{"compound": "K2MnS2", "space_group": "Ibam, orthorhombic", "method": "HSE06", "total spin moment [μB per formula unit]": 0.00}
{"compound": "AlCrO3", "space_group": "P321, trigonal", "method": "r2SCAN+U", "total spin moment [μB per formula unit]": 0.00}
{"compound": "AuSb8", "space_group": "P-1, triclinic", "method": "r²SCAN", "total spin moment [μB per formula unit]": 0.00}
{"compound": "RhCu", "space_group": "Pm-3m", "method": "rVV10", "remark": "another spin order may be lower", "total spin moment [μB per formula unit]": 1.05}
{"compound": "BaIrPdO6", "space_group": "P312", "method": "HSE12s", "remark": "other calculations of this phase find no net moment", "total spin moment [μB per formula unit]": 3.00}
{"compound": "GdYbTh2Si8", "space_group": "P6/mmm", "method": "r²SCAN", "total spin moment [μB per formula unit]": 6.74}
{"compound": "LiAlCr4S8", "space_group": "F-43m, cubic", "method": "r²SCAN", "total spin moment [μB per formula unit]": 0.00}
{"compound": "rutile MoO2", "space_group": "P42/mnm, tetragonal", "method": "PBEsol", "total spin moment [μB per formula unit]": 1.87}
{"compound": "EuSr2Al2As4", "space_group": "C2/c", "method": "PBE+U", "remark": "another spin order may be lower", "total spin moment [μB per formula unit]": 7.00}
{"compound": "CuInAlTe4", "space_group": "P21, monoclinic", "method": "r2SCAN+rVV10", "total spin moment [μB per formula unit]": 0.00}
{"compound": "Ti3Cu2Zn", "space_group": "P4/mmm, tetragonal", "method": "r2SCAN+SOC", "remark": "other calculations of this phase find no net moment", "total spin moment [μB per formula unit]": 2.47}
{"compound": "HfCo2Ga", "space_group": "Fm-3m, cubic", "method": "HISS", "remark": "other calculations of this phase find no net moment", "total spin moment [μB per formula unit]": 3.04}
{"compound": "2H-NbSe2", "space_group": "P63/mmc", "method": "r2SCAN+rVV10", "remark": "the magnetic order is undecided", "total spin moment [μB per formula unit]": 0.86}
{"compound": "CaFeTe2", "space_group": "R-3m, rhombohedral", "method": "r²SCAN", "total spin moment [μB per formula unit]": 0.00}
{"compound": "Na2MgSn", "space_group": "F-43m, cubic", "method": "r²SCAN", "total spin moment [μB per formula unit]": 0.00}
{"compound": "K2ZnSi", "space_group": "Cmcm, orthorhombic", "method": "r²SCAN", "total spin moment [μB per formula unit]": 0.00}
{"compound": "K2Ba2Te2O9", "space_group": "P-3m1, trigonal", "method": "r²SCAN", "total spin moment [μB per formula unit]": 0.00}
{"compound": "LuNbO4", "space_group": "P4/nbm, tetragonal", "method": "r2SCAN+U", "total spin moment [μB per formula unit]": 0.00}
{"compound": "HfSnGeO6", "space_group": "P312, trigonal", "method": "r²SCAN", "total spin moment [μB per formula unit]": 0.00}
{"compound": "BaMgZnBi2", "space_group": "P3m1, trigonal", "method": "HSE06+D3", "total spin moment [μB per formula unit]": 0.00}
{"compound": "CrTiNbN3", "space_group": "P-3m1, trigonal", "method": "PBEsol", "remark": "another spin order may be lower", "total spin moment [μB per formula unit]": 2.08}
{"compound": "Zn4BeS5", "space_group": "I-4m2", "method": "HSE06", "total spin moment [μB per formula unit]": 0.00}
{"compound": "Ba3WO6", "space_group": "P21/c, monoclinic", "method": "HSE06", "total spin moment [μB per formula unit]": 0.00}
{"compound": "Pb2IrBr8", "space_group": "P-1", "method": "r2SCAN+rVV10", "total spin moment [μB per formula unit]": 0.00}
{"compound": "Y2AuTe", "space_group": "Cmcm", "method": "r²SCAN", "total spin moment [μB per formula unit]": 0.00}
{"compound": "NaMnF3", "space_group": "Pm-3m, cubic", "method": "PBE+U", "total spin moment [μB per formula unit]": 0.00}
{"compound": "Ta3Te2Se4", "space_group": "P-6m2, hexagonal", "method": "r2SCAN+rVV10", "total spin moment [μB per formula unit]": 2.33}
{"compound": "BaMg9Ge2", "space_group": "P6/mmm, hexagonal", "method": "r²SCAN", "total spin moment [μB per formula unit]": 0.00}
{"compound": "MnPd2Pb", "space_group": "Fm-3m, cubic", "method": "AM05", "total spin moment [μB per formula unit]": 4.2}
{"compound": "YSc2In3Se6", "space_group": "P63/mcm", "method": "r2SCAN+rVV10", "total spin moment [μB per formula unit]": 0.00}
{"compound": "Lu4Cd3O9", "space_group": "C2/m, monoclinic", "method": "r²SCAN", "total spin moment [μB per formula unit]": 0.00}
{"compound": "Bi2Sb3P3", "space_group": "C2/m", "method": "r2SCAN+rVV10", "total spin moment [μB per formula unit]": 0.00}